Computed values

Q: What does DFT (r2SCAN) give for As₄HfNiPd₃Zr₂ [Pm]?
A: The Ni NQCC (absolute value) is 9.14 MHz and the highest-frequency Ni NQR line is 4.63 MHz.

Task: estimate the DFT (r2SCAN) result for CaMg2Ga [P4/nmm].
Answer: reflectivity for light of wavelength 450 nm 76 %, reflectivity for light of wavelength 550 nm 73 %, reflectivity for light of wavelength 633 nm 70 % and reflectivity for light of wavelength 650 nm 70 %

Q: What does r2SCAN+rVV10 give for In4Sn2Bi5 [C2/m]?
A: The plasma frequency is 4.77 eV, the rms electron group velocity at E_F is 7.89 ×10⁵ m/s, the bulk resistivity × electron mean free path is 18.3 ×10⁻¹⁶ Ω m², the minimum plasma energy ħω_p is 4.33 eV, the largest principal plasma frequency is 4.99 eV and the resistivity–mean free path product along the best axis is 16.7 ×10⁻¹⁶ Ω m².

Task: estimate the DFT (r2SCAN) result for a self-trapped hole in AgCu2PS4 [I-42m] (remark: no self-trapped carrier was found).
Answer: polaron self-trapping energy 0.00 eV

Q: What does DFT (r2SCAN) give for LaPd₄Si₂ [P4₂/mnm]?
A: The volume is 17 A^3/atom.

Q: What does PET-OMat-S (machine-learned potential) give for S₂Sc₃Te₂ [C2/m]?
A: The E_form is -1.6 eV atom⁻¹.

Q: What does r2SCAN+rVV10 give for amorphous zinc germanium tungsten aluminum oxide (Ge/(Zn+Ge+W+Al) = 0.25, W/(Zn+Ge+W+Al) = 0.2, Al/(Zn+Ge+W+Al) = 0.05) (remark: a learned potential made the glass)?
A: The 300 K min. thermal conductivity (Cahill-Pohl) is 0.77 W/(m K), the Cahill–Pohl κ_min(T → ∞) is 0.83 W/(m K), the longitudinal speed of sound is 4.06 km/s and the shear wave velocity is 2.17 km/s.

Task: estimate the r2SCAN+rVV10 with HSE06 band edges result for Fddd SrN6(001) on Pnma Mg2SiO4(101).
Answer: valence band lineup (SrN₆ measured from Mg₂SiO₄) 0.237 eV and conduction band lineup (SrN₆ measured from Mg₂SiO₄) -1.63 eV

Task: estimate the r2SCAN+rVV10 result for bilayer WSSe.
Answer: normal stiffness 73.0 GPa/nm, shear stiffness 24.5 GPa/nm and vertical distance between the layers' facing surface atoms 3.196 Å

Task: estimate the DFT (r2SCAN) result for NaBa3PdO6 [R-3c].
Answer: Na c-axis RMS displacement at 298 K 0.090 Å, root mean square atomic displacement (Na, ⊥ c, 298 K) 0.107 Å, Ba c-axis RMS displacement at 298 K 0.085 Å, root mean square atomic displacement (Ba, ⊥ c, 298 K) 0.083 Å, Pd c-axis RMS displacement at 298 K 0.063 Å and root mean square atomic displacement (Pd, ⊥ c, 298 K) 0.063 Å

Task: estimate the DFT (LDA) result for In₄Pd₃Pt [Pm].
Answer: density of electronic states g(E) within roughly 0.2 eV on either side of the Fermi level 0.425 states/eV per atom

Q: What does r2SCAN+rVV10 give for AgSb₂Sr [P4/nmm]?
A: The mean Bader basin volume V_Bader of Sr is 19.6 Å³, the mean Bader basin volume V_Bader of Ag is 21.0 Å³ and the mean Bader basin volume V_Bader of Sb is 34.9 Å³.

Q: What does r2SCAN+rVV10 give for V3Te2 [I4/mmm]?
A: The E_form is -0.3 eV atom⁻¹.

Q: What does DFT (r2SCAN) give for Am₂Gd₃O₁₀ [C2/m]?
A: The size of the spin moment per gadolinium atom with spin-orbit interaction included is 6.83 μ_B, the size of the spin moment per americium atom with spin-orbit interaction included is 3.76 μ_B, the size of the spin moment per oxygen atom with spin-orbit interaction included is 0.17 μ_B and the net spin moment with SOC is 27.65 μB per formula unit.

Q: What does DFT (r2SCAN) give for the ZrSi₂/Si (100) metal-semiconductor junction?
A: The interface energy per unit area is 0.97 J/m2.

Task: estimate the r2SCAN+rVV10 with HSE06 band edges result for I-42m Zr3GeO8(001) on Pnma Ca2Sn(100).
Answer: valence band lineup (Zr₃GeO₈ measured from Ca₂Sn) -4.18 eV and conduction band lineup (Zr₃GeO₈ measured from Ca₂Sn) 1.16 eV